Simulation summary

AgCd2AlTe4 (I-42m), (101) slab, slab: large by DFT-r2SCAN => adsorption energy of CO calculated with the r²SCAN functional -0.32 eV